{"formula": "TiO2-II", "sg": "Pbcn", "xc": "r2SCAN, of the electrons alone, at long wavelengths", "n_max − n_min": 0.241, "experiment": "TiO2 (phase not stated): size of the birefringence 0.287 (single crystal)"}
{"formula": "Zr₃C₂", "sg": "C2/c", "xc": "DFT-r2SCAN", "density ρ [g/cc]": 6.28, "energy relative to competing phases [meV per atom]": -14, "cohesive energy per atom [eV per atom]": 7.34, "DOS(EF) [per eV per atom]": 0.37}
{"formula": "NaAsS₂", "sg": "Fdd2", "xc": "DFT-PBEsol", "formation energy per atom [eV per atom]": -0.59}
{"formula": "Cs2CdBr4", "sg": "Pnma", "xc": "r2SCAN+rVV10", "density ρ [g/cc]": 4.21, "energy relative to competing phases [meV per atom]": 23, "cohesive energy per atom [eV per atom]": 2.89}
{"formula": "Ba₂Pd", "sg": "P3̄m1", "xc": "PBEsol with the coupling to phonons", "linear specific heat coefficient [mJ/(mol K²)]": 3.20}
{"formula": "ordered W₀.₅Mo₀.₅N₂", "sg": "P6̄m2", "xc": "DFT-r2SCAN", "calculated Eg^dir [eV]": 1.22}
{"formula": "MoReS₄", "sg": "Cc", "case": "nanosheet, number of layers: 1", "xc": "r2SCAN+D3(BJ)", "cleavage energy Ecl [J/m^2]": 0.46}
{"formula": "K2CaY2Se5", "sg": "R3m", "case": "compare: mixture", "xc": "DFT-PBE", "volume per atom (PBE) [A^3/atom]": 29.22, "formation energy ΔEf at the Perdew–Burke–Ernzerhof level [eV per atom]": -1.794}